Computed values

Rb2CdUSe4 (P2/m) was studied in r2SCAN+rVV10, where its effective mass of electrons equals 6.90 m_e.
Within r²SCAN, YCuSnS3 (P21/m) is found to have an effective mass of electrons of 0.83 m_e.
NbS₄Te (P-1) was studied in r2SCAN+rVV10, where its effective mass of electrons equals 0.91 m_e.
Within r²SCAN, the potassium lithium selenide KLiSe (P4/nmm) is found to have an effective mass of electrons of 0.31 m_e.
Within r2SCAN+rVV10, Cl₆GeK₂Sn (R3) is found to have an effective mass of electrons of 0.79 m_e.
Ag3H2F (I4/mmm) was studied in HSE, where its effective mass of electrons equals 0.32 m_e.
Within r²SCAN, spinel zinc thiochromite is found to have an effective mass of electrons of 0.34 m_e.
the sodium magnesium manganese oxide Na₂MgMn₂O₆ (C2/m) was studied in r2SCAN+U, where its effective mass of electrons equals 2.40 m_e.
the barium bismuth arsenide Ba₃BiAs (P2₁/c) was studied in r2SCAN+rVV10, where its effective mass of electrons equals 0.27 m_e.
Within HSE06+D3, CS₁₄ (R-3m) (0.5 GPa) is found to have an effective mass of electrons of 0.60 m_e.
Within r²SCAN, Cu₂Se₂TeZr (Imm2) (remark: doubtful) is found to have an effective mass of electrons of 1.33 m_e.
CCaFFrO₃ (P-62m) was studied in r²SCAN, where its effective mass of electrons equals 0.50 m_e.
magnesium orthosilicate (Fddd) was studied in r²SCAN, where its effective mass of electrons equals 0.40 m_e.
Within r2SCAN+rVV10, Cl₂IRbSn (P2₁/m) is found to have an effective mass of electrons of 0.33 m_e.
the potassium copper neptunium telluride K₂Cu₂NpTe₄ (C2/m) was studied in r2SCAN+rVV10, where its effective mass of electrons equals 3.10 m_e.
Within r²SCAN, Ba₂BrH₃ (P-3m1) is found to have an effective mass of electrons of 0.53 m_e.
Within DFT-LDA, Cd₂CsLi₂RbTe₄ (C222) is found to have an effective mass of electrons of 0.15 m_e.
the potassium iron aluminum hydride KFeAlH₆ (P312) (keeping the KOsAlH₆ lattice) was studied in TASK, where its effective mass of electrons equals 1.45 m_e.
the zirconium titanium oxide ZrTi₄O₁₀ (P-3m1) was studied in rVV10 (remark: doubtful), where its effective mass of electrons equals 2.21 m_e.
Within r²SCAN, the cesium strontium tin selenide Cs₂SrSn₂Se₄ (C2/m) is found to have an effective mass of electrons of 0.36 m_e.
Within r²SCAN, the copper mercury sulfide Cu₂HgS (I-42d) is found to have an effective mass of electrons of 0.33 m_e.
Within r²SCAN, Ca6Sn2O (Fm-3m) is found to have an effective mass of electrons of 0.17 m_e.
the lithium strontium magnesium chloride Li₂SrMgCl₆ (R3) was studied in r²SCAN, where its effective mass of electrons equals 0.43 m_e.
the sodium yttrium chromium oxide NaYCr₂O₈ (I-4m2) was studied in r²SCAN, where its effective mass of electrons equals 1.30 m_e.
Within r2SCAN+rVV10, the nickel aluminum selenide Ni₂Al₂Se₅ (P-3m1) is found to have an effective mass of electrons of 1.80 m_e.
Within r²SCAN, NaBrO2 (P21/c) is found to have an effective mass of electrons of 1.60 m_e.
the manganese iron oxide Mn₉Fe₄O₂₄ (Cm) was studied in r2SCAN+U, where its effective mass of electrons equals 2.90 m_e.
Within GGA-PBEsol, the gallium aluminum antimonide GaAl₄Sb₅ (I-4m2) is found to have an effective mass of electrons of 0.11 m_e.